Computed values

Compound; Functional; Remark; r2SCAN Boltzmann-transport lattice thermal conductivity anisotropy (highest/lowest direction) at room temperature; Lattice contribution to the thermal conductivity along the least conducting axis at room temperature, calculated by solving the BTE with the r²SCAN functional [W/(m·K)]; Average κL (r2SCAN, 300 K) [W/(m·K)]
spinel HgCr2O4; Boltzmann equation in r2SCAN; without scattering by spins; 1.00; 9.95; 9.95
Mn2SiS4 olivine; Boltzmann equation in r2SCAN; without scattering by spins; 1.99; 1.68; 2.48